formula & symmetry & case & functional & remark & result \\
\hline
cubic CaF$_{2}$(110) on cubic Ge(110), lattice match 2 & - & - & r2SCAN+rVV10 & - & ideal work of separation 0.622 J/m^2; closest atomic contact across the interface 2.04 angstrom; interface dipole potential -2.52 eV \\
Li$_{4}$CuOsO$_{6}$ & C2, monoclinic & - & r2SCAN+U & - & magnitude of the Cu spin magnetic moment with spin-orbit coupling 0.64 μB; magnitude of the Os spin magnetic moment with spin-orbit coupling 0.79 μB \\
Cu$_{7}$Ge(110) surface & Fm-3m, cubic & top layer 4 Cu, then Cu$_{3}$Ge and, on the other side, top layer Cu$_{3}$Ge, then 4 Cu & r2SCAN & - & averaged surface energy E$_{surf}$ 1.56 J/m^2; mean direction-averaged surface stress (tensile positive) 1.7 N/m \\
fergusonite LaNbO$_{4}$ & C2/c, monoclinic & free holes & r2SCAN + SOC & - & (S²σ/τ)_max at T = 300 K 16 ×10¹⁰ W/(m K² s); (S²σ/τ)_max at T = 600 K 27 ×10¹⁰ W/(m K² s); (S²σ/τ)_max at T = 900 K 32 ×10¹⁰ W/(m K² s) \\
LaFe$_{2}$SiN & Cmcm, orthorhombic & - & r2SCAN & - & principal component of the electric field gradient at the silicon site -0.46 ×10²¹ V/m² \\
InAl3N4 & Cm & N on In's site, in equilibrium with the phases into which the crystal would decompose & r2SCAN with HSE06 band edges & - & formation energy with the Fermi level at midgap 5.99 eV \\
C$_{5}$H$_{11}$PN$_{2}$F$_{4}$ & P-1, triclinic & - & HSE06 & - & calculated min. direct gap 5.01 eV \\
Ca3Cu2Zn2As4 & P-3m1 & Cu on Zn's site & HSE06 & - & (0/-1) CTL above the VBM 0.00 eV; (0/-1) CTL below the CBM 0.67 eV \\
In$_{2}$GeS & I-42d, tetragonal & - & r2SCAN+rVV10 & - & formation energy -0.33 eV per atom \\
Mg2GaPN4 & Pmn21 & Mg vacancy & r2SCAN with HSE06 band edges & - & full width at half maximum of the emission band at 300 K for electron capture at charge -1 0.59 eV \\
SrPtRhO6 & P312 & - & r2SCAN & - & formation energy relative to the convex hull 47 meV per atom; cohesive energy E$_{c}$ 4.57 eV per atom; calculated density 6.37 g/cm3; formation energy E$_{f}$ calculated with spin–orbit coupling (SOC) -1.257 eV per atom \\
Ac2OsN3 & Immm & - & r2SCAN+rVV10 & - & mean atomic volume 16.9 Å^3/atom \\
TiSi$_{2}$(001) [Cmcm] on tetragonal BAsO$_{4}$(100) & - & - & r2SCAN+rVV10 & - & closest atomic contact across the interface 1.66 angstrom; interface dipole potential -0.983 eV \\
B-Ta2O5 & C2/c & W on Ta's site & HSE06 & - & zero-phonon energy for hole capture at a centre of charge 0 3.52 eV; relaxation energy for hole capture in charge state 0 0.95 eV; mean phonon energy ħω for hole capture at q = 0 92 meV; lower-bound Huang-Rhys factor for capture of a hole by the defect with charge 0 10.2; ΔE$_{b}$ (classical, nonradiative hole capture, q = 0) 1.75 eV; vertical emission energy for radiative hole capture by the 0 state 2.57 eV \\
Ag$_{4}$HgF$_{12}$ & Immm, orthorhombic & - & r2SCAN & - & DOS(E$_{F}$) (with SOC) 0.12 per eV per atom \\
Sc$_{2}$SbS & R-3m, rhombohedral & - & r2SCAN & - & lightness (L*) 69; a* value -2; CIELAB b* -2; C*$_{ab}$ 3 \\
K$_{2}$CeEr$_{2}$S$_{6}$ & C2/m, monoclinic & - & r2SCAN+rVV10 & - & mean atomic volume 27.5 Å^3/atom \\
MgIr$_{2}$Ge & P4/mmm, tetragonal & - & r2SCAN & - & principal component of the electric field gradient at the magnesium site -1.23 ×10²¹ V/m²; η$_{Q}$(Mg) 0.00; Mg NQCC (absolute value) 5.94 MHz; highest-frequency Mg NQR line 1.78 MHz; principal component of the electric field gradient at the germanium site 1.75 ×10²¹ V/m²; η$_{Q}$(Ge) 0.00 \\
In$_{2}$Te$_{3}$ & Imm2, orthorhombic & - & HSE06+D3 & of the electrons alone, at long wavelengths & optical refractive index 3.04; Δn 0.0520 \\
InBi & P4/nmm & +0.8% biaxial strain in the (110) plane & PBEsol & doubtful: it relaxed to a cell whose proportions differ from the given one's by over 8% & DOS within ~0.2 eV of E$_{F}$ 0.279 states/eV per atom; average Fermi velocity 6.545 10⁵ m/s; strain-induced change in total energy 0.804 meV per atom; mean in-plane stress σ$_{∥}$ (positive = tensile) 0.525 GPa \\
SrMg$_{2}$Ti$_{2}$O$_{7}$ & Imm2, orthorhombic & neutral O vacancy (next to 2 Ti), 24-site supercell & r2SCAN & - & calculated max. energy gap near E$_{F}$ 1.917 eV; calculated highest occupied to lowest unoccupied eigenvalue gap 0.392 eV \\
Sc$_{3}$CuO$_{6}$ & P-1, triclinic & +3% (010) biaxial strain & MACE-MPA-0 (machine-learned potential) & - & strain-induced change in total energy 18.81 meV per atom; mean in-plane stress σ$_{∥}$ (positive = tensile) 8.591 GPa \\
Sc4RuPd2Zn & R-3m & - & MACE-MPA-0 (machine-learned potential) & - & lowest zone-centre optic mode frequency (negative when imaginary) 80.40 cm-1 \\
cubic AuZn(111)/hexagonal YSF(0001) & - & - & r2SCAN+rVV10 with HSE06 band edges & this method failed a lab check: a barrier's change between two metals on one substrate & Schottky barrier to the conduction band 0.61 eV; Schottky barrier to the valence band 2.93 eV \\